Simulation summary

V6CoNi [Pm-3], double counting: fixed, bands: r2scan, kelvin: 600; r2SCAN+DMFT at 600 K with a fixed double counting, paramagnetic; DMFT gap in the paramagnetic phase 0.0 eV; m*/m_band (DMFT) 1.30; Sommerfeld parameter γ per f.u. in dynamical mean-field theory (DMFT) 20.2 mJ/(mol K²); largest long-lived local moment along one axis in paramagnetic DMFT 0.16 μB; maximum instantaneous local moment along a single axis (DMFT) 1.84 μB
Mo3MnFe2NH2 [Fd-3m], double counting: fixed, bands: r2scan, kelvin: 600; r2SCAN+DMFT at 600 K with a fixed double counting, paramagnetic; DMFT gap in the paramagnetic phase 0.0 eV; largest long-lived local moment along one axis in paramagnetic DMFT 0.92 μB; maximum instantaneous local moment along a single axis (DMFT) 2.28 μB
Co21Sn2B6 [Fm-3m], double counting: fixed, bands: pbesol, kelvin: 600; PBEsol+DMFT at 600 K with a fixed double counting, paramagnetic; DMFT gap in the paramagnetic phase 0.0 eV; m*/m_band (DMFT) 1.74; Sommerfeld parameter γ per f.u. in dynamical mean-field theory (DMFT) 246.2 mJ/(mol K²); largest long-lived local moment along one axis in paramagnetic DMFT 0.54 μB; maximum instantaneous local moment along a single axis (DMFT) 1.58 μB
Mn2VGe [Fm-3m], double counting: fixed, bands: r2scan, kelvin: 600; r2SCAN+DMFT at 600 K with a fixed double counting, paramagnetic; DMFT gap in the paramagnetic phase 0.0 eV; largest long-lived local moment along one axis in paramagnetic DMFT 0.70 μB; maximum instantaneous local moment along a single axis (DMFT) 2.11 μB
Fe3Al2Ge4 [Cmcm], u: 6.6, double counting: fixed, bands: pbesol, kelvin: 600; PBEsol+DMFT at 600 K with U = 6.6 eV and a fixed double counting, paramagnetic; DMFT gap in the paramagnetic phase 0.0 eV; m*/m_band (DMFT) 1.36; Sommerfeld parameter γ per f.u. in dynamical mean-field theory (DMFT) 17.8 mJ/(mol K²); largest long-lived local moment along one axis in paramagnetic DMFT 0.24 μB; maximum instantaneous local moment along a single axis (DMFT) 1.706 μB
Fe3Pt5 [Ibam]; r2SCAN+DMFT at 600 K with a fixed double counting, paramagnetic; DMFT gap in the paramagnetic phase 0.0 eV; maximum instantaneous local moment along a single axis (DMFT) 2.88 μB; largest long-lived local moment along one axis in paramagnetic DMFT 2.66 μB
ZrTi2S [Cmcm]; PBEsol+DMFT at 600 K with a fixed double counting, paramagnetic; DMFT gap in the paramagnetic phase 0.0 eV; m*/m_band (DMFT) 1.19; Sommerfeld parameter γ per f.u. in dynamical mean-field theory (DMFT) 7.2 mJ/(mol K²); DMFT local moment μ_loc (instantaneous) 1.646 μB; long-time local moment from DMFT 0.16 μB
LiCa6Ni3O12 [R32], double counting: fixed, kelvin: 600; PBEsol+DMFT at 600 K with a fixed double counting, paramagnetic; DMFT gap in the paramagnetic phase 0.3 eV; largest long-lived local moment along one axis in paramagnetic DMFT 1.98 μB; maximum instantaneous local moment along a single axis (DMFT) 2.07 μB
Ni4Pd4Ag [I4/mmm], double counting: fixed, bands: r2scan, kelvin: 600; r2SCAN+DMFT at 600 K with a fixed double counting, paramagnetic; DMFT gap in the paramagnetic phase 0.0 eV; largest long-lived local moment along one axis in paramagnetic DMFT 0.50 μB; maximum instantaneous local moment along a single axis (DMFT) 1.04 μB
Ti5Mn7Sn4 [P-43m], double counting: fixed, bands: r2scan, kelvin: 600; r2SCAN+DMFT at 600 K with a fixed double counting, paramagnetic; DMFT gap in the paramagnetic phase 0.0 eV; long-time local moment from DMFT 1.98 μB; DMFT local moment μ_loc (instantaneous) 2.68 μB
Sr8ScHfV6O24 [Pm-3m], double counting: fixed, bands: r2scan, kelvin: 600; r2SCAN+DMFT at 600 K with a fixed double counting, paramagnetic; DMFT gap in the paramagnetic phase 0.0 eV; largest long-lived local moment along one axis in paramagnetic DMFT 0.66 μB; maximum instantaneous local moment along a single axis (DMFT) 1.57 μB
HfTi3C4 [R-3m], double counting: fixed, bands: pbesol, kelvin: 600; PBEsol+DMFT at 600 K with a fixed double counting, paramagnetic; DMFT gap in the paramagnetic phase 0.0 eV; m*/m_band (DMFT) 1.00; Sommerfeld parameter γ per f.u. in dynamical mean-field theory (DMFT) 2.8 mJ/(mol K²); largest long-lived local moment along one axis in paramagnetic DMFT 0.07 μB; maximum instantaneous local moment along a single axis (DMFT) 1.48 μB
Ti2VO4 [Fdd2], double counting: following, kelvin: 600; r2SCAN+DMFT at 600 K, paramagnetic; DMFT gap in the paramagnetic phase 0.0 eV; largest long-lived local moment along one axis in paramagnetic DMFT 2.19 μB; maximum instantaneous local moment along a single axis (DMFT) 2.49 μB
PdAs4 [P21/c]; r2SCAN+DMFT at 600 K with a fixed double counting, paramagnetic; DMFT gap in the paramagnetic phase 0.0 eV; m*/m_band (DMFT) 1.03; Sommerfeld parameter γ per f.u. in dynamical mean-field theory (DMFT) 4.0 mJ/(mol K²); maximum instantaneous local moment along a single axis (DMFT) 0.83 μB; largest long-lived local moment along one axis in paramagnetic DMFT 0.05 μB
Ti6TlSb [Amm2], double counting: fixed, bands: r2scan, kelvin: 600; r2SCAN+DMFT at 600 K with a fixed double counting, paramagnetic; DMFT gap in the paramagnetic phase 0.0 eV; m*/m_band (DMFT) 1.28; Sommerfeld parameter γ per f.u. in dynamical mean-field theory (DMFT) 19.8 mJ/(mol K²); largest long-lived local moment along one axis in paramagnetic DMFT 0.29 μB; maximum instantaneous local moment along a single axis (DMFT) 1.66 μB
Ni4Pt3 [R3]; r2SCAN+DMFT at 600 K with a fixed double counting, paramagnetic; DMFT gap in the paramagnetic phase 0.0 eV; maximum instantaneous local moment along a single axis (DMFT) 1.03 μB; largest long-lived local moment along one axis in paramagnetic DMFT 0.30 μB
V4CuGa3 [P-4m2], double counting: fixed, bands: pbesol, kelvin: 600; PBEsol+DMFT at 600 K with a fixed double counting, paramagnetic; DMFT gap in the paramagnetic phase 0.0 eV; m*/m_band (DMFT) 1.51; Sommerfeld parameter γ per f.u. in dynamical mean-field theory (DMFT) 29.7 mJ/(mol K²); largest long-lived local moment along one axis in paramagnetic DMFT 0.46 μB; maximum instantaneous local moment along a single axis (DMFT) 1.95 μB
BaV4O9 [P2/c], double counting: fixed, bands: pbesol, kelvin: 600; PBEsol+DMFT at 600 K with a fixed double counting, paramagnetic; DMFT gap in the paramagnetic phase 0.0 eV; largest long-lived local moment along one axis in paramagnetic DMFT 0.99 μB; maximum instantaneous local moment along a single axis (DMFT) 1.68 μB
Co3Se4 [C2/m]; PBEsol+DMFT at 600 K with a fixed double counting, paramagnetic; DMFT gap in the paramagnetic phase 0.0 eV; m*/m_band (DMFT) 1.89; Sommerfeld parameter γ per f.u. in dynamical mean-field theory (DMFT) 23.4 mJ/(mol K²); maximum instantaneous local moment along a single axis (DMFT) 1.59 μB; largest long-lived local moment along one axis in paramagnetic DMFT 0.85 μB
K2Li2Ti3Te6 [R-3m], double counting: fixed, bands: r2scan, kelvin: 600; r2SCAN+DMFT at 600 K with a fixed double counting, paramagnetic; DMFT gap in the paramagnetic phase 0.0 eV; largest long-lived local moment along one axis in paramagnetic DMFT 1.55 μB; maximum instantaneous local moment along a single axis (DMFT) 1.92 μB
Co4BeSi8 [Pm-3m], double counting: fixed, bands: r2scan, kelvin: 600; r2SCAN+DMFT at 600 K with a fixed double counting, paramagnetic; DMFT gap in the paramagnetic phase 0.0 eV; m*/m_band (DMFT) 1.08; Sommerfeld parameter γ per f.u. in dynamical mean-field theory (DMFT) 5.1 mJ/(mol K²); largest long-lived local moment along one axis in paramagnetic DMFT 0.05 μB; maximum instantaneous local moment along a single axis (DMFT) 1.25 μB
La3MnN5 [I4/mcm], double counting: fixed, bands: r2scan, kelvin: 600; r2SCAN+DMFT at 600 K with a fixed double counting, paramagnetic; DMFT gap in the paramagnetic phase 0.0 eV; m*/m_band (DMFT) 1.49; Sommerfeld parameter γ per f.u. in dynamical mean-field theory (DMFT) 23.0 mJ/(mol K²); largest long-lived local moment along one axis in paramagnetic DMFT 0.63 μB; maximum instantaneous local moment along a single axis (DMFT) 1.87 μB
Li3Co3Ga4 [P-3], double counting: fixed, bands: r2scan, kelvin: 600; r2SCAN+DMFT at 600 K with a fixed double counting, paramagnetic; DMFT gap in the paramagnetic phase 0.0 eV; largest long-lived local moment along one axis in paramagnetic DMFT 0.55 μB; maximum instantaneous local moment along a single axis (DMFT) 1.54 μB
V2Ru3Si [P-3m1], double counting: fixed, bands: pbesol, kelvin: 600; PBEsol+DMFT at 600 K with a fixed double counting, paramagnetic; DMFT gap in the paramagnetic phase 0.0 eV; m*/m_band (DMFT) 1.31; Sommerfeld parameter γ per f.u. in dynamical mean-field theory (DMFT) 15.9 mJ/(mol K²); largest long-lived local moment along one axis in paramagnetic DMFT 0.34 μB; maximum instantaneous local moment along a single axis (DMFT) 1.86 μB
Ca2Fe3RuGe4 [P1], double counting: fixed, bands: r2scan, kelvin: 600; r2SCAN+DMFT at 600 K with a fixed double counting, paramagnetic; DMFT gap in the paramagnetic phase 0.0 eV; largest long-lived local moment along one axis in paramagnetic DMFT 1.50 μB; maximum instantaneous local moment along a single axis (DMFT) 2.19 μB
Ti8MnCu7 [P4mm], double counting: fixed, bands: pbesol, kelvin: 600; PBEsol+DMFT at 600 K with a fixed double counting, paramagnetic; DMFT gap in the paramagnetic phase 0.0 eV; long-time local moment from DMFT 2.88 μB; DMFT local moment μ_loc (instantaneous) 3.17 μB
Mn2Fe7 [P-3m1]; PBEsol+DMFT at 600 K with a fixed double counting, paramagnetic; DMFT gap in the paramagnetic phase 0.0 eV; maximum instantaneous local moment along a single axis (DMFT) 3.38 μB; largest long-lived local moment along one axis in paramagnetic DMFT 3.08 μB
NbCr4C3 [R-3m], double counting: fixed, bands: pbesol, kelvin: 600; PBEsol+DMFT at 600 K with a fixed double counting, paramagnetic; DMFT gap in the paramagnetic phase 0.0 eV; m*/m_band (DMFT) 1.74; Sommerfeld parameter γ per f.u. in dynamical mean-field theory (DMFT) 28.9 mJ/(mol K²); largest long-lived local moment along one axis in paramagnetic DMFT 0.74 μB; maximum instantaneous local moment along a single axis (DMFT) 2.19 μB
La3MnFe2C6 [Amm2], double counting: fixed, bands: r2scan, kelvin: 600; r2SCAN+DMFT at 600 K with a fixed double counting, paramagnetic; DMFT gap in the paramagnetic phase 0.0 eV; maximum instantaneous local moment along a single axis (DMFT) 2.51 μB
K2NiP [Cmcm], double counting: fixed, kelvin: 600; PBEsol+DMFT at 600 K with a fixed double counting, paramagnetic; DMFT gap in the paramagnetic phase 0.7 eV; largest long-lived local moment along one axis in paramagnetic DMFT 0.95 μB; maximum instantaneous local moment along a single axis (DMFT) 1.07 μB
La2CoN3 [Immm], double counting: fixed, bands: pbesol, kelvin: 600; PBEsol+DMFT at 600 K with a fixed double counting, paramagnetic; DMFT gap in the paramagnetic phase 0.0 eV; largest long-lived local moment along one axis in paramagnetic DMFT 1.30 μB; maximum instantaneous local moment along a single axis (DMFT) 1.79 μB
MgNiPd2 [P4/mmm], double counting: fixed, bands: r2scan, kelvin: 600; r2SCAN+DMFT at 600 K with a fixed double counting, paramagnetic; DMFT gap in the paramagnetic phase 0.0 eV; largest long-lived local moment along one axis in paramagnetic DMFT 0.41 μB; maximum instantaneous local moment along a single axis (DMFT) 0.99 μB